- triclinic Ca3SiO4Br2 (P-1), conduction-band electrons: HSE06+SOC (S²σ/τ)_max at T = 300 K 2.5 ×10¹⁰ W/(m K² s), (S²σ/τ)_max at T = 600 K 7.2 ×10¹⁰ W/(m K² s), (S²σ/τ)_max at T = 900 K 14 ×10¹⁰ W/(m K² s)
- hexagonal Nb2SrBa3O9 (P6_3/mmc), valence-band holes: r2SCAN+SOC (S²σ/τ)_max at T = 300 K 6.3 ×10¹⁰ W/(m K² s), (S²σ/τ)_max at T = 600 K 12 ×10¹⁰ W/(m K² s), (S²σ/τ)_max at T = 900 K 17 ×10¹⁰ W/(m K² s)